Calculated properties

* Ti4GaC3Sb in R3m: r²SCAN unit cell volume (hexagonal axes, Z = 3) 359.6 Å³
* NaNi2O4 in Pmmn: r2SCAN+U unit cell volume 307.7 Å³, number of formula units Z 4, volume per atom 10.99 Å³
* Mg$_4$ZrTi$_3$O$_{12}$ in No. 2: r²SCAN unit cell volume 204.7 Å³, number of atoms in the cell 20, volume per atom 10.24 Å³
* TiRu2Al in P4/mmm: SevenNet-0 (machine-learned potential) unit cell volume (Z = 1) 56.76 Å³